Computed values

GaLa in P212121, No. 19 by r2SCAN → energy above the convex hull 43 meV per atom, cohesive energy 4.03 eV per atom, electronic density of states at the Fermi level N(EF) 0.62 per eV per atom, γ_band 2.90 mJ/(mol K²), mass density 6.49 g/cm3